We ran r2SCAN on the barium gallium germanide BaGa12Ge4 (Im-3) and found that its interband imaginary permittivity ε″ at 3 eV is 18 and its interband imaginary permittivity ε″ at 5 eV is 4.8.